formula & space group & system & theory & remark & work function Φ [eV] \\
\hline
Y$_{2}$SiSe & I4$_{1}$/amd & (100)-oriented surface, Y$_{2}$SiSe-terminated, with Y$_{2}$SiSe beneath & r2SCAN meta-GGA & - & 3.76 \\
Heusler Pd$_{2}$HfSn & Fm$\bar{3}$m & (100)-oriented surface, terminated by 2 Pd, with HfSn beneath & r2SCAN meta-GGA & - & 4.41 \\
iridium palladium boride IrPdB & Fdd2 & (010)-oriented surface, B-terminated, with IrPd beneath & r2SCAN meta-GGA & - & 5.29 \\
Ag$_{3}$IO$_{6}$ & C2/m & (201)-oriented surface & r2SCAN meta-GGA & - & 5.94 \\
Ag$_{2}$CuPSe$_{4}$ & I$\bar{4}$ & (110)-oriented surface, Se-terminated, with AgP beneath & r2SCAN meta-GGA & - & 5.61 \\
uranium cobalt silicide U$_{2}$Co$_{3}$Si & P6$_{3}$/mmc & (10$\bar{1}$0)-oriented surface, 13.1 Å slab & DFT-LDA & - & 3.72 \\
Y$_{5}$SbSe$_{4}$ & Immm & (010)-oriented surface & r2SCAN meta-GGA & - & 2.89 \\
MoCoP & Pnma & (013) surface & r2SCAN meta-GGA & - & 4.33 \\
TbCo2In & Pmma & (100) surface, ending in TbCoIn over Co & r2SCAN meta-GGA & - & 3.69 \\
intermetallic Au$_{5}$Cu$_{2}$ & C2/c & (110)-oriented surface, 8.9 Å slab & r²SCAN+SOC & - & 5.02 \\
intermetallic CoIn$_{2}$ & Fddd & (010)-oriented surface, 7.0 Å slab & HSE06 hybrid DFT & doubtful & 4.00 \\
intermetallic Ni$_{3}$Cu & R$\bar{3}$m & (10$\bar{1}$1)-oriented surface, Cu-terminated, with Ni beneath & r2SCAN meta-GGA & - & 4.69 \\
Ni2Sn & P63/mmc & (21-31) surface, no spin & r2SCAN meta-GGA & - & 4.55 \\
titanium arsenide Ti$_{5}$As$_{3}$ & P6$_{3}$/mcm & (10$\bar{1}$2)-oriented surface & r2SCAN meta-GGA & - & 3.95 \\
TaCrMn & Imma & (110) surface, ending in Ta over CrMn & r2SCAN meta-GGA & - & 4.25 \\
cerium ytterbium selenide CeYbSe$_{3}$ & Cmcm & (001)-oriented surface, CeSe-terminated, with Se beneath & r²SCAN+rVV10 & - & 4.24 \\
intermetallic YNiSn & P$\bar{6}$2m & (10$\bar{1}$0)-oriented surface, 6.2 Å slab & r2SCAN meta-GGA & - & 3.29 \\
orthorhombic palladium monogermanide & - & (111)-oriented surface & DFT (PBEsol) & - & 4.67 \\
LaAl2Ge2 & P-3m1 & (01-12) surface & r2SCAN meta-GGA & - & 4.00 \\
full-Heusler Ru$_{2}$TiGe & - & (100)-oriented surface, TiGe-terminated, with 2 Ru beneath & r2SCAN meta-GGA & - & 3.61 \\
Ca2Ir2GaAl & C2/c & (001) surface, 4.2 Å film & r2SCAN meta-GGA & - & 2.97 \\
ScRe2 & P63/mmc & (10-11) surface, ending in half a plane of Re over ScRe & r2SCAN meta-GGA & - & 3.47 \\
intermetallic Y$_{5}$PdCu$_{4}$ & P4/mmm & (110)-oriented surface, 9.7 Å slab & r2SCAN meta-GGA & - & 3.23 \\
intermetallic Pd$_{2}$Cu$_{5}$Ga & Pbam & (010)-oriented surface & r2SCAN meta-GGA & - & 4.58 \\
intermetallic Li$_{2}$AgPb & F$\bar{4}$3m & (111)-oriented surface, Li-terminated, with Ag beneath & r2SCAN meta-GGA & - & 2.91 \\
intermetallic UTi & P6/mmm & (10$\bar{1}$2)-oriented surface & r2SCAN meta-GGA & - & 3.32 \\
Cr3Si-type Mo$_{3}$Os & - & (321)-oriented surface & r2SCAN meta-GGA & - & 4.30 \\
BaLaZn2Ge2 & P-3m1 & (0001) surface, ending in Ba over ZnGe & r2SCAN meta-GGA & - & 2.93 \\
hafnium rhodium zinc silicide HfRh$_{4}$Zn$_{2}$Si & P4/mmm & (100)-oriented surface, HfRh$_{2}$Zn-terminated, with Rh$_{2}$ZnSi beneath & r2SCAN meta-GGA & - & 4.48 \\
copper arsenide Cu$_{5}$As$_{2}$ & Ibam & (010)-oriented surface, terminated by a half layer of Cu, with Cu and As beneath & r2SCAN meta-GGA & - & 4.98 \\
intermetallic TiWCu & P4/nmm & (101)-oriented surface, WCu-terminated, with Ti beneath & r2SCAN meta-GGA & - & 4.33 \\
intermetallic BaIrGa$_{2}$ & R$\bar{3}$m & (11$\bar{2}$0)-oriented surface, 6.4 Å slab & DFT (PBEsol) & - & 3.30 \\